Computed values

When CsCl-type ScAu is calculated with GGA-PBEsol, the cell volume (2 atoms) is 37.73 Å³.
We ran r²SCAN+rVV10 on C14H12Cl2F3NO5 (space group P1) and found that its unit-cell volume (Z = 2) is 765.9 Å³.
When SnSi7 (tin silicide) (space group R3m) is calculated with DFT-LDA, the unit cell volume (hexagonal axes) is 504.7 Å³ and the number of formula units Z is 3.
When magnesium tin nitride (space group I-42d) is calculated with r2SCAN meta-GGA, the unit cell volume (16 atoms) is 223.1 Å³.
We ran r2SCAN meta-GGA on HgMg3S3Se (space group R3m) and found that its unit cell volume (hexagonal axes) is 584.7 Å³ and its number of formula units Z is 3.
When Na2SbBr5 (space group C2) is calculated with r²SCAN+rVV10, the volume of the conventional unit cell is 497.4 Å³ and the number of atoms in the cell is 16.
We ran r²SCAN+SOC on Sr2Cu2Al (space group R-3m) and found that its unit-cell volume (hexagonal axes) is 439.2 Å³ and its number of formula units Z is 3.
We ran PW91 on rock-salt indium nitride and found that its conventional cell volume is 104.4 Å³ and its number of formula units Z is 4.
When CoAsO4 (space group C2/m) is calculated with r²SCAN+rVV10, the cell volume is 122.1 Å³, the number of formula units Z is 2 and the volume per atom is 10.17 Å³.
When Ba2GaTaO6 (barium gallium tantalum oxide) (space group Fm-3m) is calculated with MS1, the unit-cell volume (40 atoms) is 529.2 Å³.
When half-Heusler NaCdAs is calculated with PET-MAD-S 1.6 (machine-learned potential), the volume of the conventional unit cell (12 atoms) is 278.1 Å³.
We ran r2SCAN meta-GGA on Tm2Ir5B4 (space group Fmmm) and found that its volume of the conventional unit cell (44 atoms) is 595.8 Å³.
When RbK3I4 (space group Cmmm) is calculated with SevenNet-0 (machine-learned potential), the cell volume is 768.5 Å³ and the number of formula units Z is 2.
When AcInTe2 (actinium indium telluride) (space group P2_1/m) is calculated with r2SCAN meta-GGA, the cell volume V (8 atoms) is 274.5 Å³ and the volume per atom is 34.32 Å³.
When Co2Al5 intermetallic (space group P6_3/mmc) is calculated with HSEsol, the unit-cell volume (28 atoms) is 367.9 Å³ and the volume per atom is 13.14 Å³.
When Mg3InN3 (space group P4/mmm) is calculated with TPSS, the cell volume is 88.58 Å³, the number of atoms in the cell is 7 and the volume per atom is 12.65 Å³.
We ran r²SCAN+rVV10 on SrSnSe2 (strontium tin selenide) (space group Pmn2_1) and found that its unit cell volume (Z = 2) is 233.2 Å³.
We ran PET-MAD-S 1.6 (machine-learned potential) on HgBe4STe4 (space group R3m) and found that its unit cell volume (hexagonal axes, 30 atoms) is 693.7 Å³ and its volume per atom is 23.12 Å³.
When Fe5Co8Ga3 intermetallic (space group Pm-3m) is calculated with r2SCAN meta-GGA, the volume of the conventional unit cell is 182.6 Å³ and the number of atoms in the cell is 16.
We ran r2SCAN meta-GGA on CuNbO3 (copper niobium oxide) (space group C2/m) and found that its unit cell volume (Z = 8) is 549.1 Å³.
We ran HSE06 hybrid DFT on Zn2TaN3 (space group Cmc21) and found that its volume of the unit cell is 304.8 Å³, its number of formula units Z is 4 and its volume per atom is 12.70 Å³.
When thorium(IV) nitride (space group R-3m) is calculated with OFR2, the unit cell volume (hexagonal axes) is 349.4 Å³ and the number of atoms in the cell is 21.
We ran PBE+D3(BJ) on 2H-TaS2 (space group P63/mmc) and found that its volume of the unit cell (6 atoms) is 113.5 Å³.
When Ta2Nb2Mn intermetallic (space group I4/mmm) is calculated with r2SCAN meta-GGA, the cell volume V (10 atoms) is 164.3 Å³.